{"compound": "La4As3", "space_group": "I-43d", "method": "r²SCAN+rVV10", "DOS at E_F [per eV per atom]": 1.05}
{"compound": "Sc3CuAu2In3", "space_group": "P-62m, #189", "method": "r²SCAN", "DOS at E_F [per eV per atom]": 0.23}
{"compound": "Ti3Ni2Pt2As4", "space_group": "Pm, #6", "method": "r²SCAN", "DOS at E_F [per eV per atom]": 0.26}
{"compound": "Sc6MgPd5", "space_group": "Immm, #71", "method": "r²SCAN", "DOS at E_F [per eV per atom]": 0.68}
{"compound": "SrNiPdGe2", "space_group": "I-4m2, #119", "method": "r²SCAN", "DOS at E_F [per eV per atom]": 0.59}
{"compound": "Sc2Co3Sn", "space_group": "P63/mmc, #194", "method": "r²SCAN", "DOS at E_F [per eV per atom]": 0.54}
{"compound": "La4Pd10In21", "space_group": "C2/m", "method": "r²SCAN", "DOS at E_F [per eV per atom]": 0.31}
{"compound": "Nb9Mo7", "space_group": "Pm-3m", "method": "r²SCAN", "DOS at E_F [per eV per atom]": 0.61}
{"compound": "Sc2Ni8P", "space_group": "Amm2, #38", "method": "r²SCAN", "DOS at E_F [per eV per atom]": 0.69}
{"compound": "Y3Ni4Zn7", "space_group": "C2/m, #12", "method": "r²SCAN", "DOS at E_F [per eV per atom]": 0.50}
{"compound": "Ba2NiGe3", "space_group": "Fmmm, #69", "method": "r²SCAN", "DOS at E_F [per eV per atom]": 0.70}
{"compound": "Cu6AuSn", "space_group": "P-6m2, #187", "method": "r²SCAN", "DOS at E_F [per eV per atom]": 0.31}
{"compound": "Ti2Rh5ZnB2", "space_group": "P4/mbm, #127", "method": "r²SCAN", "DOS at E_F [per eV per atom]": 0.24}
{"compound": "MoMn3Pt12", "space_group": "P4/mmm, #123", "method": "r²SCAN", "DOS at E_F [per eV per atom]": 0.74}
{"compound": "La4MgAg", "space_group": "P4/mmm, #123", "method": "r²SCAN", "DOS at E_F [per eV per atom]": 0.92}
{"compound": "Ca12MgZn6", "space_group": "Im-3, #204", "method": "r²SCAN", "DOS at E_F [per eV per atom]": 0.78}
{"compound": "Y2MnIr3Si4", "space_group": "P-4m2, #115", "method": "r²SCAN", "DOS at E_F [per eV per atom]": 0.51}
{"compound": "MgIr2Ge2", "space_group": "P4/nmm, #129", "method": "r²SCAN", "DOS at E_F [per eV per atom]": 0.31}
{"compound": "BaRh6SiSb3", "space_group": "P-6m2, #187", "method": "r²SCAN", "DOS at E_F [per eV per atom]": 0.36}
{"compound": "Rb2YOsO6", "space_group": "Fm-3m, #225", "method": "r²SCAN", "DOS at E_F [per eV per atom]": 0.37}
{"compound": "SrNiCuSi2", "space_group": "I-4m2, #119", "method": "r²SCAN", "DOS at E_F [per eV per atom]": 0.52}
{"compound": "Zr2Co2Si", "space_group": "C2/c, #15", "method": "r²SCAN", "DOS at E_F [per eV per atom]": 0.91}
{"compound": "MnNi14Zn", "space_group": "Amm2, #38", "method": "r²SCAN", "DOS at E_F [per eV per atom]": 0.99}
{"compound": "Ag6SF5", "space_group": "C2/m, #12", "method": "r²SCAN", "DOS at E_F [per eV per atom]": 0.55}